Computed values

- In3Ga8Sn [R3m]: r2SCAN meta-GGA energy above the convex hull 156 meV per atom, E_coh 2.61 eV/atom, Fermi-level density of states 0.45 per eV per atom, band-structure Sommerfeld coefficient γ_band 12.8 mJ/(mol K²), mass per unit volume 6.65 g/cm3, formation energy with SOC 0.158 eV/atom
- Cr2WTa [Fm-3m, #225]: PBEsol+DMFT γ 6.004 mJ/(mol K²)
- MoVN2 [P-6m2, #187]: PBEsol+DMFT γ 5.980 mJ/(mol K²)
- TaCrPt2 [P4/mmm]: r2SCAN meta-GGA energy above the convex hull 89 meV per atom, E_coh 6.22 eV/atom, Fermi-level density of states 0.92 per eV per atom, band-structure Sommerfeld coefficient γ_band 8.64 mJ/(mol K²), mass per unit volume 17.09 g/cm3, formation energy with SOC -0.522 eV/atom
- Ca3Ga2Sn2SiO12 [I41/acd]: r2SCAN meta-GGA vibrational entropy at 50 K 14 J/(mol K), vibrational entropy at 100 K 70 J/(mol K), vibrational entropy at 200 K 216 J/(mol K), vibrational entropy at 298 K 346 J/(mol K), vibrational entropy at 600 K 640 J/(mol K), vibrational entropy at 1000 K 880 J/(mol K)
- In2Sr3Ge3O12 [Ia-3d, #230]: r2SCAN meta-GGA vibrational entropy at 50 K 24 J/(mol K), vibrational entropy at 100 K 96 J/(mol K), vibrational entropy at 200 K 260 J/(mol K), vibrational entropy at 298 K 400 J/(mol K), vibrational entropy at 600 K 700 J/(mol K), vibrational entropy at 1000 K 942 J/(mol K)
- FeGa2Al6 [P-62m], (10-10) surface, 6.1 Å film: PBEsol+DMFT γ 21.753 mJ/(mol K²)
- V2ZrHfSi2 [I4mm, #107]: PBEsol+DMFT γ 9.306 mJ/(mol K²)
- Fe4TiZr [F-43m, #216]: r2SCAN meta-GGA energy above the convex hull 0.0 meV per atom, E_coh 5.05 eV/atom, Fermi-level density of states 0.66 per eV per atom, band-structure Sommerfeld coefficient γ_band 9.30 mJ/(mol K²), mass per unit volume 7.11 g/cm3
- Ta3Tc [P4/mmm], element: Tc: r²SCAN, harmonic ω_upper/ω_lower of the lowest phonon gap (r2SCAN, 1 if none) 1, zero-point energy (r2SCAN) 29.4 meV per atom, phonon entropy at 298 K calculated with r2SCAN 134.4 J/(mol K), technetium phonon band centre ωav (r2SCAN) 201 cm⁻¹, technetium mean force constant ⟨F⟩ calculated with r2SCAN 240 N/m, r2SCAN rms vibrational amplitude of Tc per Cartesian direction at 0 K 0.0304 angstrom
- Zr3Np2CeN6 [C2/m, #12]: r2SCAN meta-GGA energy above the convex hull 0.0 meV per atom, E_coh 6.70 eV/atom, Fermi-level density of states 0.41 per eV per atom, band-structure Sommerfeld coefficient γ_band 11.5 mJ/(mol K²), mass per unit volume 9.89 g/cm3, formation energy with SOC -1.813 eV/atom
- MnCr2 [Cmcm, #63]: r2SCAN meta-GGA energy above the convex hull 23 meV per atom, E_coh 3.38 eV/atom, Fermi-level density of states 0.37 per eV per atom, band-structure Sommerfeld coefficient γ_band 2.58 mJ/(mol K²), mass per unit volume 6.35 g/cm3
- VSbS2 [C2/c, #15]: r2SCAN meta-GGA energy above the convex hull 83 meV per atom, E_coh 4.04 eV/atom, Fermi-level density of states 0.36 per eV per atom, band-structure Sommerfeld coefficient γ_band 3.40 mJ/(mol K²), mass per unit volume 4.74 g/cm3, formation energy with SOC -0.761 eV/atom
- La4SiO8 [Pnma, #62]: r2SCAN meta-GGA vibrational entropy at 50 K 23 J/(mol K), vibrational entropy at 100 K 82 J/(mol K), vibrational entropy at 200 K 198 J/(mol K), vibrational entropy at 298 K 292 J/(mol K), vibrational entropy at 600 K 490 J/(mol K), vibrational entropy at 1000 K 649 J/(mol K)
- Mn3MoHf2 [R-3m, #166]: PBEsol+DMFT γ 49.440 mJ/(mol K²)
- InScY6 [P4/mmm, #123]: r2SCAN meta-GGA energy above the convex hull 64 meV per atom, E_coh 4.02 eV/atom, Fermi-level density of states 0.83 per eV per atom, band-structure Sommerfeld coefficient γ_band 15.68 mJ/(mol K²), mass per unit volume 4.77 g/cm3
- Zn2Ru2CaB [P4/mmm, #123]: PBEsol+DMFT γ 14.388 mJ/(mol K²)
- TaNiPtZn [F-43m]: r2SCAN meta-GGA energy above the convex hull 88 meV per atom, E_coh 5.35 eV/atom, Fermi-level density of states 0.74 per eV per atom, band-structure Sommerfeld coefficient γ_band 7.00 mJ/(mol K²), mass per unit volume 14.44 g/cm3, formation energy with SOC -0.407 eV/atom
- MoTaN [P4/nmm, #129]: PBEsol+DMFT γ 1.791 mJ/(mol K²)
- AlZnAg14 [Amm2, #38]: r2SCAN meta-GGA energy above the convex hull 21 meV per atom, E_coh 2.83 eV/atom, Fermi-level density of states 0.32 per eV per atom, band-structure Sommerfeld coefficient γ_band 12.0 mJ/(mol K²), mass per unit volume 9.81 g/cm3
- In2CoTeO8 [Cmmm, #65]: r²SCAN+U energy above the convex hull 147 meV per atom, Fermi-level density of states 0.20 per eV per atom, band-structure Sommerfeld coefficient γ_band 5.6 mJ/(mol K²), mass per unit volume 6.43 g/cm3, formation energy with SOC -1.360 eV/atom
- VTiSiC3 [P3m1]: PBEsol+DMFT γ 7.962 mJ/(mol K²)
- SiAsPo3 [R-3, #148]: r²SCAN+rVV10 energy above the convex hull 131 meV per atom, E_coh 2.97 eV/atom, Fermi-level density of states 0.001 per eV per atom, band-structure Sommerfeld coefficient γ_band 0.005 mJ/(mol K²), mass per unit volume 7.65 g/cm3, formation energy with SOC 0.124 eV/atom
- PtNiCo2La2 [Pmma, #51], SL with (m, n) = (1, 1): PBEsol+DMFT γ 28.170 mJ/(mol K²)
- La6Pt3Te [P21/m]: r2SCAN meta-GGA energy above the convex hull 49 meV per atom, E_coh 5.41 eV/atom, Fermi-level density of states 0.93 per eV per atom, band-structure Sommerfeld coefficient γ_band 22.0 mJ/(mol K²), mass per unit volume 8.02 g/cm3, formation energy with SOC -1.112 eV/atom
- NbCd3 [Pm-3m], on the lattice of NbIr3: PBEsol+DMFT γ 3.120 mJ/(mol K²)
- NbCo5 [Cmmm], (100) surface, 5.3 Å film: PBEsol+DMFT γ 125.76 mJ/(mol K²)
- (100) Ga2Ni5Sb surface [I4/mmm, #139], thickness t = 3.7 Å: PBEsol+DMFT γ 13.480 mJ/(mol K²)
- Rh2Lu2Sb [Immm, #71]: PBEsol+DMFT γ 4.625 mJ/(mol K²)
- Au3Pd2Ba [P6/mmm, #191]: r2SCAN meta-GGA energy above the convex hull 0.0 meV per atom, E_coh 3.97 eV/atom, Fermi-level density of states 0.26 per eV per atom, band-structure Sommerfeld coefficient γ_band 3.66 mJ/(mol K²), mass per unit volume 12.5 g/cm3, formation energy with SOC -0.559 eV/atom
- CuSn with Ag on 4 of 10 Cu sites and Zn on 2 of 10 Sn sites: r2SCAN meta-GGA (remark: it fails the test of stability) ΔV/V on formation from the elements -0.153 %, ΔfH 0.0173 eV/atom, energy relative to the lowest-energy decomposition products 0.065 eV/atom
- Au9Pd2Li [P-3m1, #164]: PBEsol+DMFT γ 8.65 mJ/(mol K²)